Calculated properties

According to PBEsol, Ti2Mn2NiRuAl2 (space group P-4m2, no. 115) has a volume of the unit cell of 102.8 Å³ and a number of atoms in the cell of 8. According to r2SCAN, Heusler LiPd2Ge has a volume of the unit cell (16 atoms) of 218.9 Å³. According to r2SCAN, DyCuS2 (space group Pnma, no. 62) has a volume of the unit cell (Z = 4) of 329.8 Å³ and a volume per atom of 20.61 Å³. At the r²SCAN+U level, CsFeF3 (space group Cmmm, no. 65) shows a volume of the unit cell of 155.8 Å³ and a number of formula units Z of 2. At the r2SCAN level, Mn2Pd2PtAu2 (space group C2/m, no. 12) shows a volume of the unit cell (14 atoms) of 219.2 Å³. According to r2SCAN, Sc8Ru2In (space group Imm2, no. 44) has a volume of the unit cell of 469.7 Å³ and a number of formula units Z of 2. According to AM05, Nb3Ru (space group Fm-3m, no. 225) has a volume of the unit cell (Z = 4) of 261.6 Å³. At the BEEF-vdW level, HfNbRuN3 (space group P312, no. 149) shows a volume of the unit cell of 132.2 Å³ and a number of atoms in the cell of 12. According to LDA, β-In2Se3 (space group R-3m) has a volume of the unit cell (hexagonal axes, 15 atoms) of 360.4 Å³. At the r2SCAN level, Ag3PO4 (space group I-42m) shows a volume of the unit cell (Z = 2) of 228.8 Å³. According to PBE, Bi-I has a volume of the unit cell (hexagonal axes) of 220.3 Å³ and a number of atoms in the cell of 6. According to rev-vdW-DF2, SnSeTe (space group P63mc) has a volume of the unit cell (Z = 2) of 169.2 Å³. At the r²SCAN+rVV10 level, Mg3Cd4TeS6 (space group R3, no. 146) shows a volume of the unit cell (hexagonal axes, Z = 3) of 1050 Å³ and a volume per atom of 25.00 Å³. At the r2SCAN level, TaBr4Cl (space group P-1, no. 2) shows a volume of the unit cell of 395.5 Å³, a number of formula units Z of 2 and a volume per atom of 32.96 Å³. At the r2SCAN level, Lu4NO3 (space group Pm-3m, no. 221) shows a volume of the unit cell (8 atoms) of 102.6 Å³. According to PBEsol, Ni5Si (space group Pmmn, no. 59) has a volume of the unit cell of 124.2 Å³ and a number of formula units Z of 2. At the r2SCAN level, Na4ScAs (space group I4/mmm, no. 139) shows a volume of the unit cell of 1169 Å³, a number of atoms in the cell of 36 and a volume per atom of 32.48 Å³. According to PET-OMat-S (machine-learned potential), TiCo6Ge3Si3 (space group P-6m2, no. 187) has a volume of the unit cell of 160.2 Å³ and a number of formula units Z of 1. According to rev-vdW-DF2, SnS2 (space group P-6m2, no. 187) has a volume of the unit cell (Z = 3) of 210.9 Å³ and a volume per atom of 23.43 Å³. At the r2SCAN level, Cr2Mn3H5 (space group P-3m1, no. 164) shows a volume of the unit cell (10 atoms) of 73.40 Å³. According to r2SCAN, LaYSeS (space group R3m, no. 160) has a volume of the unit cell (hexagonal axes) of 296.3 Å³ and a number of formula units Z of 3. According to r2SCAN, CoSnF6 (space group Fm-3m, no. 225) has a volume of the unit cell of 504.9 Å³, a number of formula units Z of 4 and a volume per atom of 15.78 Å³. At the PBEsol level, InAlN2 (space group Pna2_1, no. 33) shows a volume of the unit cell (16 atoms) of 202.9 Å³. At the r2SCAN level, antiperovskite Ca3PbO (space group Pm-3m) shows a volume of the unit cell of 113.8 Å³ and a number of formula units Z of 1. According to r²SCAN+U, Ba2CoWO6 (space group Fm-3m, no. 225) has a volume of the unit cell of 536.4 Å³ and a number of atoms in the cell of 40. According to HSE06, CaCuMnGe2 (space group I-4m2) has a volume of the unit cell (10 atoms) of 188.3 Å³ and a volume per atom of 18.83 Å³. According to PBEsol, PbGeSi6 (space group R3m, no. 160) has a volume of the unit cell (hexagonal axes) of 534.9 Å³ and a number of atoms in the cell of 24. According to r2SCAN, Rb2Li2SnO4 (space group C2/m) has a volume of the unit cell of 244.6 Å³ and a number of atoms in the cell of 18. According to HSE06+D3, C10H10F6ClN2P (space group C2/m, no. 12) has a volume of the unit cell of 700.1 Å³ and a number of atoms in the cell of 60. At the PBEsol level, TiTaMoRh (space group F-43m, no. 216) shows a volume of the unit cell (Z = 4) of 245.1 Å³. According to r²SCAN+D3, Nb3SI7 (space group P3m1) has a volume of the unit cell of 339.2 Å³ and a number of formula units Z of 1. According to PBE+D3(BJ), SbGaSeTe2 (space group R3m) has a volume of the unit cell (hexagonal axes, Z = 3) of 405.5 Å³ and a volume per atom of 27.04 Å³.